rhombohedral Sc₈CTe₄Se₃ (R-3m, No. 166) by r²SCAN → interband ε2 (3 eV) 6.6, interband ε2 (5 eV) 9.0
orthorhombic ErIrGe (Pnma, No. 62) by r²SCAN → interband ε2 (0.5 eV) 25, interband ε2 (0.75 eV) 23, interband ε2 (1 eV) 22, interband ε2 (1.25 eV) 22, interband ε2 (1.5 eV) 20, interband ε2 (2 eV) 13
tetragonal NbV₂Rh₃ (P4/mmm, No. 123) by r²SCAN → interband ε2 (3 eV) 23, interband ε2 (5 eV) 10
La2Pd3AuGa4 (P-4m2) by r²SCAN → interband ε2 (3 eV) 5.8, interband ε2 (5 eV) 6.4